Computed values

- RhSn2 on Ga2AsP(001): DFT (r2SCAN) interfacial energy 0.93 J m-2
- yttrium/6H-SiC(0001) Schottky junction: DFT (r2SCAN) interfacial energy 0.61 J m-2
- Ti2AlC/indium phosphide (001) Schottky junction: DFT (r2SCAN) interfacial energy -0.318 J m-2
- TiCu on O-terminated diamond(111): DFT (r2SCAN) interfacial energy -6.91 J m-2
- YGa2/AlGaN2(000-1) Schottky junction: DFT (r2SCAN) interfacial energy 0.74 J m-2
- BePd/zinc oxide (0001) Schottky junction: DFT (r2SCAN) interfacial energy -1.98 J m-2
- YZn3 on diamond(001): DFT (r2SCAN) interfacial energy 3.93 J m-2
- V3Ir/Ga2AsP(110) Schottky junction: DFT (r2SCAN) interfacial energy 1.34 J m-2
- gold/O-terminated diamond(001) Schottky junction: DFT (r2SCAN) interfacial energy -0.62 J m-2
- NbPt2/aluminum nitride (10-10) Schottky junction: DFT (r2SCAN) interfacial energy 2.39 J m-2
- Ti2Ga/germanium(001) Schottky junction: DFT (r2SCAN) interfacial energy 0.39 J m-2
- Sc on InGaAs2(001): DFT (r2SCAN) interfacial energy -2.96 J m-2
- ZrAg/germanium(001) Schottky junction: DFT (r2SCAN) interfacial energy -0.72 J m-2
- NbAu2/AlGaN2(0001) Schottky junction: DFT (r2SCAN) interfacial energy 1.51 J m-2
- gold/beryllium telluride (001) Schottky junction: DFT (r2SCAN) interfacial energy 0.784 J m-2
- diyttrium carbide/zinc telluride (110) Schottky junction: DFT (r2SCAN) interfacial energy -0.44 J m-2